DFT results

Q: What does r²SCAN+D3(BJ) give for NbWSSe3 in P3m1?
A: The unit cell volume is 123.4 Å³ and the number of formula units Z is 1.

Task: estimate the r²SCAN result for La2Pt3CuSb4 in P-4m2.
Answer: unit cell volume (10 atoms) 227.9 Å³

Q: What does Stillinger-Weber (force field) give for metacinnabar (HgS)?
A: The unit cell volume (Z = 4) is 201.0 Å³.

Q: What does r²SCAN give for Ti2NiOs in Fm-3m?
A: The unit cell volume is 225.3 Å³ and the number of atoms in the cell is 16.

Task: estimate the r²SCAN result for Ho2Ta3Ge4 in P21/c.
Answer: unit cell volume 331.2 Å³ and number of atoms in the cell 18

Task: estimate the DFT-LDA result for 3R-TaS2.
Answer: unit cell volume (hexagonal axes) 160.6 Å³ and number of atoms in the cell 9

Task: estimate the GGA-PBEsol result for GaAlAs2 in R3m.
Answer: unit cell volume (hexagonal axes, 24 atoms) 547.4 Å³ and volume per atom 22.81 Å³

Q: What does GGA-PBEsol give for AlTa2C3 in Cmcm?
A: The unit cell volume (Z = 4) is 253.5 Å³.

Q: What does PET-OMat-S (machine-learned potential) give for AlB3SbAs3 in Pm?
A: The unit cell volume (Z = 1) is 138.8 Å³.

Q: What does GFN1-xTB (tight binding) give for NbMo2Se6 in Cm?
A: The unit cell volume is 337.5 Å³ and the number of formula units Z is 2.

Task: estimate the PET-OMat-S (machine-learned potential) result for SnPb2Ge3 in I-4m2.
Answer: unit cell volume 387.5 Å³ and number of formula units Z 2

Q: What does r²SCAN give for Mg4Ag5Cd in P4/mmm?
A: The unit cell volume is 180.7 Å³ and the number of formula units Z is 1.

Q: What does r²SCAN give for Rh2CuAl2 in P3m1?
A: The unit cell volume (5 atoms) is 74.23 Å³.

Task: estimate the r²SCAN+rVV10 result for PdHCl5 in Cm.
Answer: unit cell volume (Z = 2) 290.5 Å³

Q: What does r²SCAN give for Mo3BN5 in P-3?
A: The unit cell volume is 829.4 Å³, the number of atoms in the cell is 72 and the volume per atom is 11.52 Å³.

Task: estimate the PET-MAD-S 1.6+D3(BJ) (machine-learned potential) result for MgZn4S3Se2 in R3m.
Answer: unit cell volume (hexagonal axes) 633.2 Å³ and number of formula units Z 3

Task: estimate the GGA-PBEsol result for BSc3Al3Sb7 in R3m.
Answer: unit cell volume (hexagonal axes, Z = 3) 1247 Å³ and volume per atom 29.68 Å³

Task: estimate the r²SCAN result for Co4Mn3CrS8 in P-4.
Answer: unit cell volume 307.8 Å³, number of atoms in the cell 16 and volume per atom 19.24 Å³

Q: What does GGA-PBEsol give for Mg4SSe3 in Pm-3m?
A: The unit cell volume is 156.1 Å³ and the number of formula units Z is 1.

Task: estimate the r²SCAN+rVV10 result for MnNbS3 in R32.
Answer: unit cell volume (hexagonal axes) 562.2 Å³ and number of atoms in the cell 30

Task: estimate the r²SCAN result for LiMgHf3N4 in R3m.
Answer: unit cell volume (hexagonal axes, 27 atoms) 298.4 Å³ and volume per atom 11.05 Å³

Q: What does r²SCAN give for Fe3AlSi2 in P4/mmm?
A: The unit cell volume is 63.22 Å³ and the number of formula units Z is 1.

Task: estimate the r²SCAN result for Mg2Mo3O11 in P3.
Answer: unit cell volume 341.0 Å³ and number of atoms in the cell 16

Task: estimate the GGA-PBEsol result for LaPd5Ge2 in C2/m.
Answer: unit cell volume 275.8 Å³ and number of atoms in the cell 16

Task: estimate the MACE-MPA-0 (machine-learned potential) result for HfTiTe4 in Cmmm.
Answer: unit cell volume 366.4 Å³ and number of formula units Z 2

Task: estimate the HSE result for MgGa2GeN4 in I-42m.
Answer: unit cell volume 184.2 Å³ and number of formula units Z 2

Task: estimate the r²SCAN result for PtZn2In in P63/mmc.
Answer: unit cell volume (Z = 2) 139.5 Å³

Q: What does SevenNet-0 (machine-learned potential) give for InGa3As3Bi in Amm2?
A: The unit cell volume is 439.9 Å³ and the number of formula units Z is 2.

Task: estimate the r²SCAN result for LiSrPo3 in Cmcm.
Answer: unit cell volume 674.2 Å³ and number of atoms in the cell 20

Task: estimate the HSE result for SnGeC in F222.
Answer: unit cell volume (24 atoms) 450.5 Å³

Q: What does r²SCAN give for Bi2O2Se in I4/mmm?
A: The unit cell volume is 185.9 Å³ and the number of atoms in the cell is 10.

Task: estimate the r²SCAN+rVV10 result for Zr2AsSe2 in R-3m.
Answer: unit cell volume (hexagonal axes) 349.5 Å³ and number of atoms in the cell 15